Crystal; Space group; Functional; Result
ordered Mg0.875Zn0.125Se0.75Te0.25; Amm2; DFT-LDA; "unit cell volume 856.3 Å³; number of atoms in the cell 32"
MnReS4; P-1; MACE-MPA-0+D3(BJ) (machine-learned potential); "unit cell volume 210.1 Å³; number of atoms in the cell 12; volume per atom 17.51 Å³"
Nb4ZrC2N3; P-6m2; PET-OMat-S (machine-learned potential); unit cell volume (10 atoms) 116.9 Å³
YScWN4; Pnma; r2SCAN meta-GGA; "unit cell volume 400.7 Å³; number of atoms in the cell 28"
Sb4Te2S; R-3m; r2SCAN meta-GGA; unit cell volume (hexagonal axes, Z = 3) 676.4 Å³
ordered Cs0.5K0.5Na0.75Li0.25Te; Fmm2; r2SCAN meta-GGA; "unit cell volume 1781 Å³; number of atoms in the cell 48"
Bi15TcO8Se16; P4mm; r2SCAN+rVV10; "unit cell volume 954.0 Å³; number of formula units Z 1; volume per atom 23.85 Å³"
AlSnSe3; P-31m; rVV10; "unit cell volume 264.1 Å³; number of atoms in the cell 10; volume per atom 26.41 Å³"
HfW2Se8; P-3m1; rev-vdW-DF2; unit cell volume (11 atoms) 313.1 Å³
CaZn3Pd2; Cmmm; PET-OMat-S (machine-learned potential); "unit cell volume 214.6 Å³; number of formula units Z 2"
YAl3N4; Pmmm; r2SCAN meta-GGA; "unit cell volume (8 atoms) 80.44 Å³; volume per atom 10.06 Å³"
Hf3Ru3BiAsP; P-6; PET-OMat-S (machine-learned potential); unit cell volume (9 atoms) 156.2 Å³
BaZrO3; I4/mcm; rev-vdW-DF2; "unit cell volume 303.0 Å³; number of atoms in the cell 20"
SrMgZn2; Amm2; HSE06 hybrid DFT; "unit cell volume 204.0 Å³; number of formula units Z 2"
Hf3Zn2CdGa6; C2/m; HSE06 hybrid DFT; "unit cell volume 409.3 Å³; number of formula units Z 2; volume per atom 17.06 Å³"
Hg2GeSiP4; I-4; GGA-PBEsol; "unit cell volume 344.2 Å³; number of formula units Z 2"